DFT results

tetragonal perovskite TiPbO3, gallium substituting for lead, with 16.7% gallium by LDA+U -> net spin magnetic moment per cell 1 μ_B, maximum site-projected spin moment 0.498 μ_B
InGaP2 (space group R3m), neutral P vacancy (site 7 of 8), 48-atom cell by r2SCAN+rVV10 (remark: doubtful: the moment doesn't fit the electron count, so bands are partly filled on this k-mesh) -> net spin magnetic moment per cell 0.625 μ_B, maximum site-projected spin moment 0.059 μ_B
SiAs2, neutral arsenic vacancy defect (site 3 of 4) in a sheet, supercell size: 48 atoms by PBEsol+D3 (remark: doubtful) -> net spin magnetic moment per cell 0.000 μ_B, maximum site-projected spin moment 0.000 μ_B
IrCo14Ni (space group P4/mmm), Ga substituting for Co (site 5 of 5), 1 in 28 by PBEsol (remark: doubtful) -> net spin magnetic moment per cell 44.5 μ_B
chalcopyrite SnZnP2 (space group I-42d), cobalt substituting for tin, 1/8 substitution by SCAN -> net spin magnetic moment per cell 1 μ_B, maximum site-projected spin moment 1.339 μ_B
ZB InP, iridium substituting for indium, 1/16 substitution by revTPSS (remark: doubtful: the moment doesn't fit the electron count, so bands are partly filled on this k-mesh) -> net spin magnetic moment per cell 0.667 μ_B, maximum site-projected spin moment 0.233 μ_B
AgAuPd6 (space group P4/mmm), nickel substituting for palladium (next to 4 Ag and 8 Pd), 1/24 substitution by r2SCAN (remark: doubtful) -> net spin magnetic moment per cell 4.823 μ_B
NpO2 (space group Fm-3m), Y substituting for Np, 1 in 8 by PBEsol+SOC (remark: doubtful: the moment doesn't fit the electron count, so bands are partly filled on this k-mesh) -> net spin magnetic moment per cell 17.71 μ_B, maximum site-projected spin moment 2.630 μ_B, maximum on-site orbital magnetic moment (absolute value) 2.411 μ_B
ZnPt5Co4 (space group P4/mmm), iron substituting for platinum (site 1 of 3), with 10% iron by r2SCAN (remark: doubtful: differences from other cells or methods may come from unequal k-meshes, smearings or other settings) -> net spin magnetic moment per cell 21.95 μ_B
Cu6MnWSe8 (space group P-4m2), neutral Se vacancy (next to 3 Cu and 1 Mn), 32-atom cell by vdW-DF2 -> net spin magnetic moment per cell 7.997 μ_B, maximum site-projected spin moment 3.831 μ_B
Li5GaS4 (space group P21/m), I substituting for S (site 1 of 3), 1 in 16 by r2SCAN -> net spin magnetic moment per cell 1 μ_B, maximum site-projected spin moment 0.247 μ_B
CuAsSe2 (space group Pnma), manganese substituting for copper, with 6.25% manganese by B3PW91 -> net spin magnetic moment per cell 4 μ_B, maximum site-projected spin moment 4.358 μ_B
ordered Sc0.4In0.4Ga0.2N (space group Immm), cadmium substituting for scandium, 1/6 substitution by PBEsol (remark: doubtful: the moment doesn't fit the electron count, so bands are partly filled on this k-mesh) -> net spin magnetic moment per cell 0.771 μ_B, maximum site-projected spin moment 0.090 μ_B
monoclinic Sc2O3, sodium substituting for scandium (site 3 of 3), 1/12 substitution by AK13 -> net spin magnetic moment per cell 2.001 μ_B, maximum site-projected spin moment 0.636 μ_B
HfNb3O6 (space group R-3), Y substituting for Hf, 1 in 4 by r2SCAN (remark: doubtful: the moment doesn't fit the electron count, so bands are partly filled on this k-mesh) -> net spin magnetic moment per cell 0.778 μ_B, maximum site-projected spin moment 0.078 μ_B
double perovskite NiMoBa2O6, neutral nickel-on-molybdenum antisite defect, supercell size: 40 atoms by optPBE-vdW (remark: not the ground state; doubtful: the moment doesn't fit the electron count, so bands are partly filled on this k-mesh) -> net spin magnetic moment per cell 7.799 μ_B, maximum site-projected spin moment 1.572 μ_B
ordered Cd0.5Zn0.5S0.125Se0.875 (space group P3m1), neutral cadmium vacancy defect (site 4 of 4), supercell size: 48 atoms by r2SCAN (remark: doubtful) -> net spin magnetic moment per cell 0.191 μ_B, maximum site-projected spin moment 0.042 μ_B
TiBaO3 (space group Amm2), lutetium substituting for barium, with 25% lutetium by LDA (remark: doubtful) -> net spin magnetic moment per cell 0.002 μ_B, maximum site-projected spin moment 0.000 μ_B
ordered Sc0.375In0.375Ga0.25N (space group P2/m), neutral indium vacancy defect (site 2 of 2), supercell size: 32 atoms by LDA (remark: doubtful: the moment doesn't fit the electron count, so bands are partly filled on this k-mesh) -> net spin magnetic moment per cell 0.652 μ_B, maximum site-projected spin moment 0.069 μ_B
PtSn3S7Te (space group R3m), niobium substituting for platinum, 1/4 substitution by HSE06 -> net spin magnetic moment per cell 1 μ_B, maximum site-projected spin moment 0.591 μ_B
CuLa3O6 (space group Cmc21), neutral oxygen vacancy defect (site 2 of 4), supercell size: 40 atoms by r2SCAN+rVV10 -> net spin magnetic moment per cell 6 μ_B, maximum site-projected spin moment 0.896 μ_B
beta-Sr2SiO4 (space group P21/c), Na substituting for Sr (8-fold site), 1 in 8 by r2SCAN -> net spin magnetic moment per cell 0.999 μ_B, maximum site-projected spin moment 0.386 μ_B
perovskite TiCaO3 (space group Pnma), tantalum substituting for titanium, 1/8 substitution by r2SCAN (remark: doubtful) -> net spin magnetic moment per cell 0.422 μ_B, maximum site-projected spin moment 0.066 μ_B
Ni3V2O8 (space group Cmce), N substituting for O (site 2 of 3), 1 in 16 by r2SCAN+rVV10 -> net spin magnetic moment per cell 11 μ_B, maximum site-projected spin moment 1.626 μ_B